## rhombohedral Bi3Se4 (R-3m)
r2SCAN+rVV10 results
phonon cutoff frequency: 159 cm^-1

## NiTi2(PO4)3 (R-3c)
r2SCAN+U results
remark: has imaginary modes; may be too low, without LO-TO splitting
phonon cutoff frequency: 1080 cm^-1